{"formula": "45BaO-18.3B2O3-36.7SiO2 glass (mol%)", "xc": "r2SCAN+rVV10", "remark": "a learned potential made the glass", "vibrational entropy S_vib at room temperature [k_B per atom]": 2.42, "zero-point energy (ZPE) [meV/atom]": 91.2}
{"formula": "34.2Al2O3-65.8SiO2 glass (mol%)", "xc": "r2SCAN+rVV10", "remark": "a learned potential made the glass", "vibrational entropy S_vib at room temperature [k_B per atom]": 1.66, "zero-point energy (ZPE) [meV/atom]": 98.1}
{"formula": "48.8Al2O3-27.2MgO-11.2B2O3-12.8SiO2 glass (mol%)", "xc": "r2SCAN+rVV10", "remark": "a learned potential made the glass", "vibrational entropy S_vib at room temperature [k_B per atom]": 1.62, "zero-point energy (ZPE) [meV/atom]": 95.7}
{"formula": "Si57H43 glass (ρ = 1.873 g/cm³)", "xc": "r2SCAN+rVV10", "remark": "a learned potential made the glass", "vibrational entropy S_vib at room temperature [k_B per atom]": 1.78, "zero-point energy (ZPE) [meV/atom]": 124}
{"formula": "Si37B18C5H40 glass (ρ = 1.777 g/cm³)", "xc": "r2SCAN+rVV10", "remark": "a learned potential made the glass; the alloy has partly unmixed", "vibrational entropy S_vib at room temperature [k_B per atom]": 1.58, "zero-point energy (ZPE) [meV/atom]": 153}
{"formula": "79.5ZrO2-20.5Al2O3 glass (mol%)", "xc": "r2SCAN+rVV10", "remark": "a learned potential made the glass", "vibrational entropy S_vib at room temperature [k_B per atom]": 2.03, "zero-point energy (ZPE) [meV/atom]": 75.2}
{"formula": "Sb27Ge20Se53 glass", "xc": "r2SCAN+rVV10", "remark": "a learned potential made the glass", "vibrational entropy S_vib at room temperature [k_B per atom]": 5.16, "zero-point energy (ZPE) [meV/atom]": 24.1}
{"formula": "46.8B2O3-38.7SiO2-14.5Y2O3 glass (mol%)", "xc": "r2SCAN+rVV10", "remark": "a learned potential made the glass", "vibrational entropy S_vib at room temperature [k_B per atom]": 1.72, "zero-point energy (ZPE) [meV/atom]": 111}
{"formula": "54SnO2-26HfO2-12SiO2-8WO3 glass (mol%)", "xc": "r2SCAN+rVV10", "remark": "a learned potential made the glass", "vibrational entropy S_vib at room temperature [k_B per atom]": 2.32, "zero-point energy (ZPE) [meV/atom]": 73.3}
{"formula": "53Nb2O5-47Ta2O5 glass (mol%)", "xc": "r2SCAN+rVV10", "remark": "a learned potential made the glass; the cells have voids", "vibrational entropy S_vib at room temperature [k_B per atom]": 2.42, "zero-point energy (ZPE) [meV/atom]": 71.7}
{"formula": "SiO1.479N0.347 glass", "xc": "r2SCAN+rVV10", "remark": "a learned potential made the glass", "vibrational entropy S_vib at room temperature [k_B per atom]": 1.53, "zero-point energy (ZPE) [meV/atom]": 106}
{"formula": "40.8Al2O3-49.3ZrO2-9.9HfO2 glass (mol%)", "xc": "r2SCAN+rVV10", "remark": "a learned potential made the glass", "vibrational entropy S_vib at room temperature [k_B per atom]": 1.88, "zero-point energy (ZPE) [meV/atom]": 80.6}
{"formula": "amorphous Ti50Al30Hf20 oxide", "xc": "r2SCAN+rVV10", "remark": "a learned potential made the glass", "vibrational entropy S_vib at room temperature [k_B per atom]": 1.97, "zero-point energy (ZPE) [meV/atom]": 78.0}
{"formula": "Fe64Ni18B10Ta8 glass", "xc": "r2SCAN", "remark": "a learned potential made the glass", "vibrational entropy S_vib at room temperature [k_B per atom]": 3.43, "zero-point energy (ZPE) [meV/atom]": 41.1}
{"formula": "42Ga2O3-26.1In2O3-31.9WO3 glass (mol%)", "xc": "r2SCAN+rVV10", "remark": "a learned potential made the glass", "vibrational entropy S_vib at room temperature [k_B per atom]": 2.51, "zero-point energy (ZPE) [meV/atom]": 69.4}
{"formula": "Co79P21 glass", "xc": "r2SCAN", "remark": "a learned potential made the glass", "vibrational entropy S_vib at room temperature [k_B per atom]": 3.39, "zero-point energy (ZPE) [meV/atom]": 40.6}